Simulation summary

DFT-r2SCAN predicts that Li₂DySbS₄ in P2/m has a DOS effective mass md* of the conduction band of 1.2 mₑ, a 300 K effective density of conduction-band states NC of 3.5e+19 cm^-3, an energy difference between the first and second conduction bands of 0.13 eV, a mh of 0.38 mₑ, a hole density-of-states effective mass of 0.48 mₑ and an effective density of states in the valence band at 300 K of 8.4e+18 cm^-3.
DFT-r2SCAN predicts that NbTiCN in R3m (remark: without LO-TO splitting) has a highest-frequency Γ mode without LO–TO splitting of 662 1/cm.
r2SCAN+rVV10 predicts that La6Sb2AsTe3 in C2/m has a bulk modulus K of 60 GPa.
RPBE against the same mixture relaxed again predicts that NaLi2Sn in Fm-3m (compare: mixture) has an energy above the competing-phase mixture (RPBE) of 33 meV per atom.